r2SCAN gives Pb₃FeLa₅ [#193] a volume of the unit cell of 585.4 Å³, a number of formula units Z of 2 and a volume per atom of 32.52 Å³.
vdW-DF2 gives CoSn2 [I4/mcm] a unit cell volume of 250.8 Å³ and a number of formula units Z of 4.
rev-vdW-DF2 predicts that In3B3N5As [P3m1] has a unit cell volume (12 atoms) of 139.5 Å³.
PBE gives ZnSr₂As₂ [#59] a cell volume V (10 atoms) of 275.9 Å³.
r²SCAN+U predicts that SnCr₂GeO₈ [#12] has a conventional cell volume of 243.6 Å³ and a number of formula units Z of 2.
rev-vdW-DF2 predicts that NbGe2Sb [P3m1] has a unit cell volume of 295.3 Å³ and a number of atoms in the cell of 12.
r2SCAN gives AgV₃ [#221] a conventional cell volume of 57.24 Å³, a number of formula units Z of 1 and a volume per atom of 14.31 Å³.
r²SCAN+rVV10 gives PaHBr₆ [#2] a unit-cell volume (Z = 1) of 251.2 Å³.
MACE-MPA-0 (machine-learned potential) gives Al₄ZnAs₄Te [#160] a unit cell volume (hexagonal axes, Z = 3) of 733.7 Å³.
r²SCAN+rVV10 predicts that MoCoSrN₃ [#2] has a cell volume of 176.3 Å³, a number of atoms in the cell of 12 and a volume per atom of 14.69 Å³.
r²SCAN+U predicts that LaLi₃F₆ [#11] has a cell volume (Z = 2) of 220.0 Å³.
rVV10 gives C₆H₆GaIO₂ [#2] a unit cell volume of 396.2 Å³ and a number of formula units Z of 2.